Computed values

[DFT (PBEsol)] Ag2HgGeTe4 [I-4], +0.75% biaxial strain in the (001) plane: softest optical mode frequency at q = 0 (negative if unstable) = 23.03 cm^-1
[r2SCAN meta-GGA] Sr2ThS4 [Cmmm]: softest optical mode frequency at q = 0 (negative if unstable) = 49.36 cm^-1, mean electronic dielectric constant ε_∞ = 4.116, n_avg (long-wavelength limit, mean over directions) = 2.029
[r2SCAN meta-GGA] NaAsCO [R-3]: softest optical mode frequency at q = 0 (negative if unstable) = 45.89 cm^-1, mean electronic dielectric constant ε_∞ = 3.626, n_avg (long-wavelength limit, mean over directions) = 1.904
[r2SCAN meta-GGA] AgAlS2 [R-3m], -1.2% [1-100] uniaxial strain: softest optical mode frequency at q = 0 (negative if unstable) = 67.47 cm^-1
[rVV10] Sn2Ge2Se3Te [Pm], +3% [010] uniaxial strain: softest optical mode frequency at q = 0 (negative if unstable) = 21.25 cm^-1
[PET-OMAD-S (machine-learned potential)] Rh2CuAl3 [P4/mmm]: softest optical mode frequency at q = 0 (negative if unstable) = 109.2 cm^-1
[GFN1-xTB (tight binding)] Ga5P4Sb [I-4m2]: softest optical mode frequency at q = 0 (negative if unstable) = 36.38 cm^-1
[rev-vdW-DF2] TiAuIn2 [P4/mmm], -3.6% uniaxial strain along [001]: softest optical mode frequency at q = 0 (negative if unstable) = 40.77 cm^-1